TaTiRh6 [No. 225] was studied in DFT (LDA), where its unit cell volume equals 439.5 Å³, its number of atoms in the cell equals 32 and its volume per atom equals 13.73 Å³.
Sc2AlN3 [No. 31] was studied in DFT (r2SCAN), where its conventional cell volume equals 405.7 Å³ and its number of atoms in the cell equals 36.
bismuth tungstate [No. 41] was studied in DFT (r2SCAN), where its conventional cell volume equals 502.6 Å³ and its number of atoms in the cell equals 36.
rubidium hexahydroxostannate [No. 148] was studied in r2SCAN+rVV10, where its conventional cell volume (hexagonal axes) equals 496.8 Å³ and its number of atoms in the cell equals 45.